Simulation summary

Q: What does r2SCAN meta-GGA give for Ca2Cu3InGe4 [P-4m2]?
A: The E$_{hull}$ is 44 meV per atom, the cohesion energy is 3.73 eV/atom, the Fermi-level density of states is 0.23 per eV per atom, the unenhanced Sommerfeld coefficient γ is 5.5 mJ/(mol K²) and the crystal density is 6.03 g/cc.